formula & symmetry & case & method & result \\
\hline
Ruddlesden-Popper Ba2SnO4 & I4/mmm & - & r2SCAN+rVV10, harmonic, at constant volume & harmonic vibrational heat capacity at 298 K calculated with r2SCAN 147.7 J/(mol K) \\
hR24-WB3 & R-3m & - & r²SCAN & phonon entropy at 50 K 1.6 J/(mol K); phonon entropy at 100 K 8.8 J/(mol K); phonon entropy at 200 K 27.6 J/(mol K); phonon entropy at 298 K 46.8 J/(mol K); phonon entropy at 600 K 97.2 J/(mol K); phonon entropy at 1000 K 142.8 J/(mol K) \\
Hf6SnC & R-3 & - & r²SCAN & distance to the convex hull 76 meV atom⁻¹; cohesive energy 6.50 eV per atom; electronic DOS g(EF) 0.61 per eV per atom; bare electronic specific heat coefficient γ 11.52 mJ/(mol K²); crystal density 12.42 g/cm³; formation energy with SOC -0.375 eV per atom \\
GdAlO3 perovskite & Pnma & - & r2SCAN, quasi-harmonic to first order, at constant pressure, with the electrons' part, if any & r2SCAN-calculated heat capacity Cp at room temperature 93.0 J/(mol K) \\
Ir3RuCr4 & #139 & - & r²SCAN & distance to the convex hull 53 meV atom⁻¹; cohesive energy 5.34 eV per atom; electronic DOS g(EF) 1.23 per eV per atom; bare electronic specific heat coefficient γ 23.28 mJ/(mol K²); crystal density 13.56 g/cm³; formation energy with SOC -0.137 eV per atom \\
Hg2Sb2O7 & Fd-3m & - & r²SCAN & CV,m at 50 K 46 J/(mol K); CV,m at 100 K 100 J/(mol K); CV,m at 200 K 175 J/(mol K); CV,m at 298 K 214 J/(mol K); CV,m at 600 K 255 J/(mol K); CV,m at 1000 K 267 J/(mol K) \\
TiSeTe & P-3m1 & - & PBEsol+DMFT & Sommerfeld coefficient γ 3.708 mJ/(mol K²) \\
Pd2YLa & #11 & - & r²SCAN & distance to the convex hull 5 meV atom⁻¹; cohesive energy 4.94 eV per atom; electronic DOS g(EF) 0.69 per eV per atom; bare electronic specific heat coefficient γ 6.44 mJ/(mol K²); crystal density 7.65 g/cm³ \\
AgY2Si2 & #12 & - & r²SCAN & distance to the convex hull 40 meV atom⁻¹; cohesive energy 4.79 eV per atom; electronic DOS g(EF) 0.23 per eV per atom; bare electronic specific heat coefficient γ 2.70 mJ/(mol K²); crystal density 5.47 g/cm³ \\
NiAg2CuO4 & P2/m & -1% biaxial strain in the (001) plane & PBEsol+DMFT & Sommerfeld coefficient γ 15.336 mJ/(mol K²) \\
ZnMgS2 & #33 & - & r²SCAN & CV,m at 50 K 20.0 J/(mol K); CV,m at 100 K 47.2 J/(mol K); CV,m at 200 K 78.0 J/(mol K); CV,m at 298 K 88.8 J/(mol K); CV,m at 600 K 96.8 J/(mol K); CV,m at 1000 K 98.8 J/(mol K) \\
FeTiGe & #189 & - & r²SCAN & distance to the convex hull 17 meV atom⁻¹; cohesive energy 4.91 eV per atom; electronic DOS g(EF) 0.51 per eV per atom; bare electronic specific heat coefficient γ 3.63 mJ/(mol K²); crystal density 6.93 g/cm³ \\